Simulation summary

At the GGA-PBEsol level, MgBeZn2Se4 in No. 156 shows an electron effective mass of 0.14 m_e. At the r²SCAN level, KCdP in No. 129 shows an electron effective mass of 0.15 m_e. At the DFT-LDA level, RbSnAs in No. 156 shows an electron effective mass of 0.16 m_e. According to r²SCAN, KIn3S5 in No. 12 has an electron effective mass of 0.26 m_e.